compound & symmetry & system & functional & remark & result \\
\hline
rhombohedral AsLa2Te & R-3m & - & r2SCAN+rVV10 & metallic, and in good metals electrons carry most of the heat & electronic thermal conductivity at 300 K from the Wiedemann–Franz law (r2SCAN) 25 W/(m·K); Pugh's ratio B/G 1.80; longitudinal wave speed c_L 4.25 km s⁻¹; shear wave velocity 2.40 km s⁻¹; average sound speed v_avg 2.67 km s⁻¹; Θ_D 252 K; minimum lattice thermal conductivity 0.51 W/(m·K) \\
tetragonal CuTi4Zn & P4/mmm & - & DFT-r2SCAN & metallic, and in good metals electrons carry most of the heat & carrier thermal conductivity at 300 K according to the Wiedemann–Franz law 13 W/(m·K); Pugh's ratio B/G 2.17; longitudinal wave speed c_L 6.04 km s⁻¹; shear wave velocity 3.23 km s⁻¹; average sound speed v_avg 3.61 km s⁻¹; Θ_D 429 K; minimum lattice thermal conductivity 1.1 W/(m·K) \\
orthorhombic Rh3Si4 & Pnma & - & DFT-r2SCAN & metallic, and in good metals electrons carry most of the heat & carrier thermal conductivity LσT at 300 K calculated with PBEsol 25 W/(m·K); Pugh's ratio B/G 1.95; longitudinal wave speed c_L 6.85 km s⁻¹; shear wave velocity 3.78 km s⁻¹; average sound speed v_avg 4.21 km s⁻¹; Θ_D 518 K; minimum lattice thermal conductivity 1.4 W/(m·K) \\
Cu3Au-type Pt3Ti & - & - & DFT-r2SCAN & metallic, and in good metals electrons carry most of the heat & carrier thermal conductivity at 300 K according to the Wiedemann–Franz law 51 W/(m·K); Pugh's ratio B/G 2.18; longitudinal wave speed c_L 4.89 km s⁻¹; shear wave velocity 2.61 km s⁻¹; average sound speed v_avg 2.91 km s⁻¹; Θ_D 351 K; minimum lattice thermal conductivity 0.92 W/(m·K) \\
Ta4AuC2S & P-6m2 & - & DFT-r2SCAN & metallic, and in good metals electrons carry most of the heat & carrier thermal conductivity at 300 K according to the Wiedemann–Franz law 19 W/(m·K); Pugh's ratio B/G 2.00; longitudinal wave speed c_L 5.10 km s⁻¹; shear wave velocity 2.80 km s⁻¹; average sound speed v_avg 3.12 km s⁻¹; Θ_D 384 K; minimum lattice thermal conductivity 1.0 W/(m·K) \\
tetragonal Mg2SbSc & P4/mmm & - & DFT-r2SCAN & metallic, and in good metals electrons carry most of the heat & carrier thermal conductivity at 300 K according to the Wiedemann–Franz law 40 W/(m·K); Pugh's ratio B/G 1.65; longitudinal wave speed c_L 5.00 km s⁻¹; shear wave velocity 2.90 km s⁻¹; average sound speed v_avg 3.21 km s⁻¹; Θ_D 343 K; minimum lattice thermal conductivity 0.77 W/(m·K) \\
trigonal PdY3Zn2 & P-3m1 & - & DFT-r2SCAN & metallic, and in good metals electrons carry most of the heat & carrier thermal conductivity at 300 K according to the Wiedemann–Franz law 21 W/(m·K); Pugh's ratio B/G 2.05; longitudinal wave speed c_L 4.43 km s⁻¹; shear wave velocity 2.41 km s⁻¹; average sound speed v_avg 2.69 km s⁻¹; Θ_D 285 K; minimum lattice thermal conductivity 0.65 W/(m·K) \\
tetragonal ordered InTe0.5Se0.5 & P4mm & - & r2SCAN+rVV10 & metallic, and in good metals electrons carry most of the heat & carrier thermal conductivity LσT at 300 K calculated with PBEsol 22 W/(m·K); Pugh's ratio B/G 2.88; longitudinal wave speed c_L 3.07 km s⁻¹; shear wave velocity 1.50 km s⁻¹; average sound speed v_avg 1.68 km s⁻¹; Θ_D 166 K; minimum lattice thermal conductivity 0.37 W/(m·K) \\
hexagonal CaSnZn & P63mc & - & DFT-r2SCAN & metallic, and in good metals electrons carry most of the heat & carrier thermal conductivity at 300 K according to the Wiedemann–Franz law 19 W/(m·K); Pugh's ratio B/G 1.26; longitudinal wave speed c_L 4.51 km s⁻¹; shear wave velocity 2.80 km s⁻¹; average sound speed v_avg 3.09 km s⁻¹; Θ_D 321 K; minimum lattice thermal conductivity 0.68 W/(m·K) \\
monoclinic C5Nb6 & - & 300 K & DFT-r2SCAN & metallic, and in good metals electrons carry most of the heat; the lattice part leaves out scattering by electrons, so may be too high & carrier thermal conductivity at 300 K according to the Wiedemann–Franz law 21 W/(m·K); lattice thermal conductivity 56 W/(m·K); κ_lat without phonon-isotope scattering 57 W/(m·K); lattice thermal conductivity at a grain size of 100 nm 25 W/(m·K); thermal diffusivity α (lattice only) 22 mm²/s; volumetric specific heat at constant volume 2.51 MJ/(m³ K); heat-capacity-weighted anharmonic linewidth-to-frequency ratio in percent 0.13 \\
monoclinic Hf4N8Zr3 & C2/m & - & DFT-r2SCAN & metallic, and in good metals electrons carry most of the heat & carrier thermal conductivity at 300 K according to the Wiedemann–Franz law 38 W/(m·K); Pugh's ratio B/G 1.41; longitudinal wave speed c_L 6.93 km s⁻¹; shear wave velocity 4.19 km s⁻¹; average sound speed v_avg 4.63 km s⁻¹; Θ_D 595 K; minimum lattice thermal conductivity 1.6 W/(m·K) \\
tetragonal CoGa3 & P42/mnm & 300 K & DFT-r2SCAN & metallic, and in good metals electrons carry most of the heat; the lattice part leaves out scattering by electrons, so may be too high & carrier thermal conductivity at 300 K according to the Wiedemann–Franz law 10 W/(m·K); lattice thermal conductivity 2.0 W/(m·K); κ_lat without phonon-isotope scattering 2.0 W/(m·K); lattice thermal conductivity at a grain size of 100 nm 1.6 W/(m·K); thermal diffusivity α (lattice only) 0.79 mm²/s; volumetric specific heat at constant volume 2.54 MJ/(m³ K); heat-capacity-weighted anharmonic linewidth-to-frequency ratio in percent 3.3 \\
tetragonal AuPt2Zn3 & P4/mmm & - & DFT-r2SCAN & metallic, and in good metals electrons carry most of the heat & carrier thermal conductivity LσT at 300 K calculated with PBEsol 110 W/(m·K); Pugh's ratio B/G 3.49; longitudinal wave speed c_L 3.97 km s⁻¹; shear wave velocity 1.81 km s⁻¹; average sound speed v_avg 2.04 km s⁻¹; Θ_D 248 K; minimum lattice thermal conductivity 0.70 W/(m·K) \\
orthorhombic Sn5Y2 & Pmmn & - & DFT-r2SCAN & metallic, and in good metals electrons carry most of the heat & carrier thermal conductivity at 300 K according to the Wiedemann–Franz law 29 W/(m·K); Pugh's ratio B/G 1.61; longitudinal wave speed c_L 4.07 km s⁻¹; shear wave velocity 2.37 km s⁻¹; average sound speed v_avg 2.63 km s⁻¹; Θ_D 262 K; minimum lattice thermal conductivity 0.55 W/(m·K) \\
orthorhombic CaGe2Sc & Amm2 & - & DFT-r2SCAN & metallic, and in good metals electrons carry most of the heat & carrier thermal conductivity at 300 K according to the Wiedemann–Franz law 15 W/(m·K); Pugh's ratio B/G 1.43; longitudinal wave speed c_L 5.49 km s⁻¹; shear wave velocity 3.30 km s⁻¹; average sound speed v_avg 3.65 km s⁻¹; Θ_D 390 K; minimum lattice thermal conductivity 0.87 W/(m·K) \\
tetragonal MoNbW6 & P4/mmm & - & DFT-r2SCAN & metallic, and in good metals electrons carry most of the heat & carrier thermal conductivity at 300 K according to the Wiedemann–Franz law 120 W/(m·K); Pugh's ratio B/G 2.08; longitudinal wave speed c_L 5.38 km s⁻¹; shear wave velocity 2.91 km s⁻¹; average sound speed v_avg 3.25 km s⁻¹; Θ_D 383 K; minimum lattice thermal conductivity 0.98 W/(m·K) \\